Computed values

1. TlInS (Cmcm): r2SCAN calculated bandgap 0.00 eV